When ordered Ga₀.₇₅Al₀.₂₅Sb (I4̄2m) is calculated with an independent-particle absorption spectrum (r2SCAN+rVV10, shifted to HSE06's gap), the photovoltaic efficiency limit for an absorber thickness of 100 nm is 16.5 %, the refractive-index anisotropy at 589 nm is 0.007, the index of refraction at 589 nm is 4.63 and the calculated absorption onset offset E_onset − E_g is 0.15 eV.